When PdPtSbBi (space group P3m1) is calculated with MACE-MPA-0 (machine-learned potential), the volume of the unit cell is 89.56 Å³ and the number of formula units Z is 1.
When LuN (space group Fm-3m) is calculated with HSEsol, the unit cell volume (8 atoms) is 105.1 Å³.
When MgMn2Ir (space group Ama2) is calculated with MACE-MPA-0 (machine-learned potential) (remark: not the ground state), the volume of the conventional unit cell is 234.2 Å³ and the number of atoms in the cell is 16.
We ran SevenNet-0 (machine-learned potential) on VKS$_2$ (space group R3m) and found that its volume of the unit cell (hexagonal axes, 12 atoms) is 250.1 Å³.